DFT results

Task: estimate the r2SCAN with HSE06 band edges result for N on O's site in BaSr2GaO4F (space group I4/mcm).
Answer: (3+/2+) level's depth below the conduction band minimum 5.13 eV, (2+/+) level relative to the valence band maximum 1.45 eV, (2+/+) level's depth below the conduction band minimum 4.29 eV, (+/0) level relative to the valence band maximum 1.51 eV and (+/0) level's depth below the conduction band minimum 4.22 eV

Task: estimate the DD-RSH-CAM result for Ti on Al's site in Al2Se3 (space group Cc) (site 4a at 0.03 0.25 0.5).
Answer: (+/0) level's depth below the conduction band minimum 3.05 eV and (0/−) level relative to the valence band maximum 2.30 eV

Q: What does HSE06 hybrid DFT give for Sr vacancy in Sr2ZnMoO6 (space group I4/m) (remark: further charges may be stable)?
A: The (4+/3+) level's depth below the conduction band minimum is 3.27 eV, the (3+/2+) level relative to the valence band maximum is 0.81 eV, the (3+/2+) level's depth below the conduction band minimum is 2.83 eV, the (2+/2−) level relative to the valence band maximum is 1.14 eV and the (2+/2−) level's depth below the conduction band minimum is 2.50 eV.

Task: estimate the r2SCAN+rVV10 with HSE06 band edges result for a Te-on-S antisite in Ga$_{2}$TeS$_{2}$ (space group I4$_{1}$md, No. 109).
Answer: (0/2−) level's depth below the conduction band minimum 0.33 eV

Q: What does HSE06 hybrid DFT give for Ga on the Zn site in zincite (ZnO) (remark: further charges may be stable)?
A: The (+/0) level's depth below the conduction band minimum is 0.03 eV.
In experiments on ZnO (wurtzite, P63mc), the defect level below the conduction band is 54.6 meV (for Ga, 4.2 K, shallow donor, Zn site).

Q: What does r2SCAN with HSE06 band edges give for Ta on Hf's site in Hf3N4 (space group C2/m) (site 4i at 0.23 0 0.73) (remark: further charges may be stable)?
A: The (+/0) level's depth below the conduction band minimum is 0.00 eV.

Task: estimate the r2SCAN with HSE06 band edges result for V on Ca's site in Ca3AsN (space group Pnma) (site 4c at 0.01 0.25 0.04).
Answer: (3+/2+) level's depth below the conduction band minimum 1.60 eV, (2+/+) level relative to the valence band maximum 0.89 eV, (2+/+) level's depth below the conduction band minimum 0.81 eV, (+/0) level relative to the valence band maximum 1.31 eV and (+/0) level's depth below the conduction band minimum 0.39 eV

Task: estimate the HSE06 hybrid DFT result for C on the O site in BaAgP$_{3}$O$_{9}$ (space group P2$_{1}$2$_{1}$2$_{1}$, No. 19) (crystallographic site 4a located at 0.08, 0.4, 0.77) (remark: further charges may be stable).
Answer: (0/−) level's depth below the conduction band minimum 3.69 eV, (−/2−) level relative to the valence band maximum 3.44 eV and (−/2−) level's depth below the conduction band minimum 1.69 eV